DFT results

r²SCAN predicts that pyrochlore Nd2Tc2O7 (at a temperature of 600 K) has a frequency ω at which the normalized cumulative κ_L reaches 50% of 59 1/cm and a frequency ω at which the normalized cumulative κ_L reaches 90% of 206 1/cm.
r2SCAN+rVV10 gives Rb2ZnGeSe4 (I-42m) (at a temperature of 600 K) a frequency ω at which the normalized cumulative κ_L reaches 50% of 42 1/cm and a frequency ω at which the normalized cumulative κ_L reaches 90% of 122 1/cm.
r2SCAN+rVV10 predicts that BaTeSe (Cc) (at a temperature of 300 K) has a frequency ω at which the normalized cumulative κ_L reaches 50% of 25 1/cm and a frequency ω at which the normalized cumulative κ_L reaches 90% of 72 1/cm.
r²SCAN predicts that CuMnHfSe4 (Imma) (at a temperature of 300 K) has a frequency ω at which the normalized cumulative κ_L reaches 50% of 31 1/cm and a frequency ω at which the normalized cumulative κ_L reaches 90% of 82 1/cm.